Computed values

At the PBEsol level, hexagonal VB<sub>2</sub> shows a cell volume V of 23.02 Å³ and a number of atoms in the cell of 3.
At the PBEsol level, Lu3ScB8 [P6/mmm] shows a volume of the unit cell (Z = 1) of 127.3 Å³.
At the r2SCAN+rVV10 level, monoclinic ZnAl<sub>2</sub>Se<sub>2</sub>S<sub>2</sub> [C2] shows a unit cell volume of 310.1 Å³ and a number of atoms in the cell of 14.
According to r²SCAN, BaReO3 [P63/mmc] has a unit cell volume (20 atoms) of 277.2 Å³.